{"compound": "Pb8Se5STe2", "space_group": "F222", "method": "GGA-PBEsol", "cell volume [Å³]": 1868, "number of formula units Z": 4}